Task: estimate the r²SCAN result for Ag1 Mg5 in P-62m, No. 189.
Answer: ε2^inter(3 eV) 3.3 and ε2^inter(5 eV) 0.77

Q: What does r2SCAN + spin-orbit coupling give for holes in AgScP2Se6 in P-31c?
A: The S at carrier concentration 1e+18 cm⁻³ and T = 300 K is 684 μV K⁻¹, the S at carrier concentration 1e+19 cm⁻³ and T = 300 K is 486 μV K⁻¹, the S at carrier concentration 1e+20 cm⁻³ and T = 300 K is 289 μV K⁻¹ and the S at carrier concentration 1e+21 cm⁻³ and T = 300 K is 100 μV K⁻¹.